Simulation summary

compound	space group	theory	remark	result
AgInSnS4	I-4	PET-OMat-S (machine-learned potential)	-	unit-cell volume (Z = 2) 369.2 Å³; volume per atom 26.37 Å³
La8Al2Sb2SeS3	C2/m	MACE-MPA-0 (machine-learned potential)	-	unit-cell volume 960.5 Å³; number of formula units Z 2; volume per atom 30.01 Å³
4H-BaSrMn2O6	-	r2SCAN+U	-	unit-cell volume 244.4 Å³; number of formula units Z 2
Zn2Se2·5H2O	C2	r2SCAN+D4	-	unit-cell volume (38 atoms) 441.6 Å³
ScGa2Al	P-3m1	r2SCAN	-	unit-cell volume 202.1 Å³; number of formula units Z 3
Al5NPAs3	Cm	r2SCAN+D3(BJ)-ATM	-	unit-cell volume (20 atoms) 381.1 Å³
angelellite (Fe4As2O11)	-	r2SCAN	not the ground state	unit-cell volume (17 atoms) 191.7 Å³
LiEuP4O12	C2/c	r2SCAN	-	unit-cell volume (72 atoms) 903.6 Å³
BaGe2O5	C2/c	rigid-ion Morse (force field)	-	unit-cell volume (32 atoms) 418.6 Å³
ruarsite (RuAsS)	P21/c	rev-vdW-DF2	-	unit-cell volume (Z = 4) 199.6 Å³
TiAgNiGa	F-43m	AM05	-	unit-cell volume (16 atoms) 225.6 Å³
Sr4BiSbBr2	P21/m	HSE06	-	unit-cell volume 605.3 Å³; number of atoms in the cell 16
ZnS	P6222	rev-vdW-DF2	-	unit-cell volume 107.5 Å³; number of formula units Z 3; volume per atom 17.92 Å³
WTiSe2Te2	P3m1	PBE+D3(BJ)	-	unit-cell volume 134.9 Å³; number of atoms in the cell 6; volume per atom 22.48 Å³
CaAlTaO5	C2/c	r2SCAN+rVV10	-	unit-cell volume 398.4 Å³; number of atoms in the cell 32; volume per atom 12.45 Å³
MgCaAuAg	F-43m	r2SCAN+SOC	-	unit-cell volume (16 atoms) 334.4 Å³
Pt4FeZn3	I4/mmm	r2SCAN	-	unit-cell volume 226.8 Å³; number of atoms in the cell 16
PdCu2H2	I-4m2	r2SCAN	-	unit-cell volume 92.00 Å³; number of formula units Z 2
Tm3Ni2Ga9	Immm	r2SCAN	-	unit-cell volume (Z = 2) 472.4 Å³
Cs2NaHoF6 elpasolite	-	PBE	-	unit-cell volume (40 atoms) 775.6 Å³
In2GaAlN4	P3m1	LAK	-	unit-cell volume 109.0 Å³; number of formula units Z 1
CoNi3Cu2Sn6	P-3m1	LDA	-	unit-cell volume 200.6 Å³; number of atoms in the cell 12
LaAu4Si2	Cmmm	r2SCAN	-	unit-cell volume 267.3 Å³; number of atoms in the cell 14; volume per atom 19.09 Å³
ordered Mg0.5Zn0.5Se	Pm	r2SCAN	-	unit-cell volume (16 atoms) 391.2 Å³